DFT results

Compound	Space group	Theory	Unit-cell volume (Z = 4) [Å³]
orthorhombic caesium difluorophosphate	#62	r2SCAN meta-GGA	458.9